Electrons in the conduction band of CdS3Zn2 (space group Cc) was studied in r2SCAN + spin-orbit coupling, where its thermoelectric power at 900 K and a carrier density of 1e+18 cm⁻³ equals -424 uV/K, its thermoelectric power at 900 K and a carrier density of 1e+19 cm⁻³ equals -233 uV/K and its thermoelectric power at 900 K and a carrier density of 1e+20 cm⁻³ equals -85 uV/K.
Ca3FeN3 (space group Cmcm) was studied in r²SCAN, where its calculated lowest direct bandgap equals 0.68 eV.
Sr(NO3)2 (strontium dinitrate) (space group Pa-3) was studied in HSEsol, where its formation energy from the elements equals -1.19 eV per atom. When it is measured, the formation enthalpy is -975.9 kJ/mol (298 K).
Within r²SCAN, CsSrPdF6 (space group Imma) is found to have a first-neighbor distance r(Pd–F) of 1.96 Å, a first-neighbor distance r(Sr–F) of 2.35 Å and a first-neighbor distance r(Cs–F) of 2.91 Å.
Within r2SCAN+rVV10, CdInPuBr6 (space group P-31c) is found to have a m(Pu) of 4.81 μB.
Ge6Hf2Nb (space group C222) was studied in r²SCAN, where its elastic stiffness C44 equals 86.7 GPa, its elastic stiffness C55 equals 90.8 GPa and its elastic stiffness C66 equals 110 GPa.
Within PBEsol+DMFT, FeCo8 (space group I4/mmm) (-2% uniaxial strain along [100]) is found to have a largest persistent d-electron local moment in the paramagnet of 1.615 μB, a max. instantaneous d moment of 2.309 μB and a quasiparticle mass enhancement of 2.239.
Within r²SCAN, Mn3W13 (space group Amm2) is found to have a magnetisation μ_0M of 0.29 T and a degree of spin polarisation at the Fermi energy of 35 %.
L12 TiPd3 (space group Pm-3m) (+1% biaxial strain in the (001) plane) was studied in WC, where its lowest optical phonon frequency at Γ (imaginary shown as negative) equals 127.5 cm⁻¹.
Within r²SCAN, Cu4P2Sr (space group R-3m) is found to have an a-axis lattice constant of 4.032 Å, a lattice parameter c of 23.31 Å, a density of 6.129 g/cm³ and an average nearest-neighbor distance of 2.449 Å.
Y2NiSn6 (space group Cmmm) was studied in r²SCAN, where its DOS at the Fermi level equals 0.32 per eV per atom.
Electrons in the conduction band of BaPt2S4 (space group P2_1/m) was studied in r2SCAN + spin-orbit coupling, where its thermoelectric power at 300 K and a carrier density of 1e+18 cm⁻³ equals -554 uV/K, its thermoelectric power at 300 K and a carrier density of 1e+19 cm⁻³ equals -356 uV/K, its thermoelectric power at 300 K and a carrier density of 1e+20 cm⁻³ equals -163 uV/K and its thermoelectric power at 300 K and a carrier density of 1e+21 cm⁻³ equals -29 uV/K.
C12H8N4NiO2 (space group P2_1/c) was studied in r2SCAN+rVV10, where its electric field gradient (EFG) V_zz at nickel nuclei equals 3.26 ×10²¹ V/m², its Ni-site field-gradient asymmetry parameter equals 0.74, its absolute value of the nuclear quadrupole coupling constant of nickel equals 12.8 MHz, its highest pure quadrupole resonance frequency of nickel equals 6.94 MHz, its electric field gradient (EFG) V_zz at oxygen nuclei equals 11.3 ×10²¹ V/m² and its O-site field-gradient asymmetry parameter equals 0.80.
the (110) BiGaO6Sr2 surface (space group I4/m) (top layer a half-occupied layer of Sr2O2, then O) was studied in r²SCAN, where its energy of filled surface states above the top of the valence band equals 0.37 eV and its direction-averaged surface stress (tensile positive) equals 1.5 N/m.
CaF6Mn (space group R-3) ((0001)-plane biaxial strain: +1.5%) was studied in PBEsol (remark: without LO-TO splitting), where its highest optical phonon frequency at Γ equals 629 cm⁻¹.
Al3Ca2MgNi4 (space group P-4m2) (under uniaxial strain of -0.8% in the [001] direction) was studied in PBEsol (remark: doubtful), where its DOS within ~0.2 eV of E_F equals 0.566 states/eV per atom.